Calculated properties

Crystal, Space group, Method, Remark, Net magnetic moment [μB per atom]
Ba₂CuP₂O₈, C2/m, GGA-PBEsol, not the ground state, 0.08
Li3BaGe2, C2/m, r2SCAN meta-GGA, -, 0.00
Fe₃CrSb₂(PO₄)₆, R3, r2SCAN+U, -, 0.06
Sc3ZrNbSnB8Bi, P3m1, r2SCAN meta-GGA, -, 0.00